HSE06+SOC gives holes in Au3SbS3 in R3c a Seebeck coefficient at 600 K (doping 1e+18 per cm³) of 582 μV/K, a Seebeck coefficient at 600 K (doping 1e+19 per cm³) of 386 μV/K, a Seebeck coefficient at 600 K (doping 1e+20 per cm³) of 211 μV/K and a Seebeck coefficient at 600 K (doping 1e+21 per cm³) of 108 μV/K. r2SCAN+SOC predicts that conduction electrons in half-Heusler YAuPb (remark: The undoped crystal's own electrons and holes change the coefficient by 10 μV/K or more up to 10²⁰ per cm³ at 300 K, up to 10²⁰ at 600 K and up to 10²⁰ at 900 K, and the second set's often at heavier doping and lower temperature too. Those values hang on the overlap, and on giving electrons and holes the same relaxation time. r2SCAN can close a real gap. HSE06 gives these bands no gap) has a Seebeck coefficient at 600 K (doping 1e+18 per cm³) of -39 μV/K, a Seebeck coefficient at 600 K (doping 1e+19 per cm³) of -43 μV/K, a Seebeck coefficient at 600 K (doping 1e+20 per cm³) of -79 μV/K and a Seebeck coefficient at 600 K (doping 1e+21 per cm³) of -81 μV/K. HSE06+SOC gives p-type carriers in tetragonal Sr<sub>2</sub>MgMoO<sub>6</sub> a Seebeck coefficient at 600 K (doping 1e+18 per cm³) of 806 μV/K, a Seebeck coefficient at 600 K (doping 1e+19 per cm³) of 608 μV/K, a Seebeck coefficient at 600 K (doping 1e+20 per cm³) of 410 μV/K and a Seebeck coefficient at 600 K (doping 1e+21 per cm³) of 214 μV/K. r2SCAN+SOC predicts that electrons in AgAlTe2 in I-42d has a Seebeck coefficient at 600 K (doping 1e+18 per cm³) of -339 μV/K, a Seebeck coefficient at 600 K (doping 1e+19 per cm³) of -160 μV/K and a Seebeck coefficient at 600 K (doping 1e+20 per cm³) of -79 μV/K. HSE06+SOC predicts that electrons in Ba2LaAg5Se6 in C2/m has a Seebeck coefficient at 600 K (doping 1e+18 per cm³) of -561 μV/K, a Seebeck coefficient at 600 K (doping 1e+19 per cm³) of -363 μV/K, a Seebeck coefficient at 600 K (doping 1e+20 per cm³) of -170 μV/K and a Seebeck coefficient at 600 K (doping 1e+21 per cm³) of -41 μV/K. r2SCAN+SOC predicts that electrons in CsHS2O6F2 in C2/c has a Seebeck coefficient at 600 K (doping 1e+18 per cm³) of -512 μV/K, a Seebeck coefficient at 600 K (doping 1e+19 per cm³) of -316 μV/K and a Seebeck coefficient at 600 K (doping 1e+20 per cm³) of -137 μV/K. HSE06+SOC gives conduction electrons in Cu<sub>3</sub>TaTe<sub>2</sub>Se<sub>2</sub> in Cmm2, no. 35 a Seebeck coefficient at 600 K (doping 1e+18 per cm³) of -695 μV/K, a Seebeck coefficient at 600 K (doping 1e+19 per cm³) of -497 μV/K, a Seebeck coefficient at 600 K (doping 1e+20 per cm³) of -302 μV/K and a Seebeck coefficient at 600 K (doping 1e+21 per cm³) of -116 μV/K. r2SCAN+SOC predicts that conduction electrons in scheelite-type YVO<sub>4</sub> in I4<sub>1</sub>/a, no. 88 has a Seebeck coefficient at 600 K (doping 1e+18 per cm³) of -820 μV/K, a Seebeck coefficient at 600 K (doping 1e+19 per cm³) of -622 μV/K, a Seebeck coefficient at 600 K (doping 1e+20 per cm³) of -424 μV/K and a Seebeck coefficient at 600 K (doping 1e+21 per cm³) of -233 μV/K. HSE06+SOC gives p-type carriers in Ba<sub>3</sub>SrMg<sub>4</sub>F<sub>16</sub> in Cm, no. 8 (remark: The holes are so heavy that they may hop rather than move in bands, which the calculation assumes) a Seebeck coefficient at 600 K (doping 1e+18 per cm³) of 788 μV/K, a Seebeck coefficient at 600 K (doping 1e+19 per cm³) of 589 μV/K, a Seebeck coefficient at 600 K (doping 1e+20 per cm³) of 391 μV/K and a Seebeck coefficient at 600 K (doping 1e+21 per cm³) of 197 μV/K. r2SCAN+SOC predicts that p-type carriers in Nd<sub>4</sub>O<sub>4</sub>Se<sub>3</sub> in Amm2, no. 38 has a Seebeck coefficient at 600 K (doping 1e+18 per cm³) of 718 μV/K, a Seebeck coefficient at 600 K (doping 1e+19 per cm³) of 520 μV/K, a Seebeck coefficient at 600 K (doping 1e+20 per cm³) of 324 μV/K and a Seebeck coefficient at 600 K (doping 1e+21 per cm³) of 130 μV/K. HSE06+SOC predicts that electrons in SnGeS2 in Pmc21 has a Seebeck coefficient at 600 K (doping 1e+18 per cm³) of -567 μV/K, a Seebeck coefficient at 600 K (doping 1e+19 per cm³) of -370 μV/K, a Seebeck coefficient at 600 K (doping 1e+20 per cm³) of -185 μV/K and a Seebeck coefficient at 600 K (doping 1e+21 per cm³) of -76 μV/K. r2SCAN+SOC gives conduction electrons in ordered GeTe<sub>0.8</sub>Se<sub>0.2</sub> in C2/m, no. 12 (remark: The undoped crystal's own electrons and holes change the coefficient by 10 μV/K or more up to 10¹⁸ per cm³ at 300 K, up to 10¹⁹ at 600 K and up to 10²⁰ at 900 K, and the second set's often at heavier doping and lower temperature too. Those values, of which some even have their sign reversed, hang on the gap, and on giving electrons and holes the same relaxation time. r2SCAN usually makes a gap too narrow. HSE06 gives these bands a gap of 0.28 eV) a Seebeck coefficient at 600 K (doping 1e+18 per cm³) of 59 μV/K, a Seebeck coefficient at 600 K (doping 1e+19 per cm³) of -90 μV/K and a Seebeck coefficient at 600 K (doping 1e+21 per cm³) of -106 μV/K. r2SCAN+SOC gives electrons in SrGeO4H2 in I-42d a Seebeck coefficient at 600 K (doping 1e+18 per cm³) of -475 μV/K, a Seebeck coefficient at 600 K (doping 1e+19 per cm³) of -280 μV/K and a Seebeck coefficient at 600 K (doping 1e+20 per cm³) of -111 μV/K. HSE06+SOC predicts that conduction electrons in Ag<sub>2</sub>CdSiSeS<sub>3</sub> in Cm, no. 8 has a Seebeck coefficient at 600 K (doping 1e+18 per cm³) of -384 μV/K, a Seebeck coefficient at 600 K (doping 1e+19 per cm³) of -196 μV/K and a Seebeck coefficient at 600 K (doping 1e+20 per cm³) of -63 μV/K. HSE06+SOC predicts that p-type carriers in As<sub>2</sub>Te<sub>2</sub>S in R-3m, no. 166 has a Seebeck coefficient at 600 K (doping 1e+18 per cm³) of 672 μV/K, a Seebeck coefficient at 600 K (doping 1e+19 per cm³) of 475 μV/K, a Seebeck coefficient at 600 K (doping 1e+20 per cm³) of 281 μV/K and a Seebeck coefficient at 600 K (doping 1e+21 per cm³) of 116 μV/K. r2SCAN+SOC gives p-type carriers in Cu<sub>2</sub>HgSiTe<sub>3</sub>S in Cm, no. 8 (remark: The undoped crystal's own electrons and holes change the coefficient by 10 μV/K or more up to 10¹⁸ per cm³ at 300 K, up to 10¹⁹ at 600 K and up to 10²⁰ at 900 K, and the second set's often at heavier doping and lower temperature too. Those values, of which some even have their sign reversed, hang on the gap, and on giving electrons and holes the same relaxation time. r2SCAN usually makes a gap too narrow. HSE06 gives these bands a gap of 0.70 eV) a Seebeck coefficient at 600 K (doping 1e+18 per cm³) of -20 μV/K, a Seebeck coefficient at 600 K (doping 1e+19 per cm³) of 243 μV/K, a Seebeck coefficient at 600 K (doping 1e+20 per cm³) of 172 μV/K and a Seebeck coefficient at 600 K (doping 1e+21 per cm³) of 89 μV/K.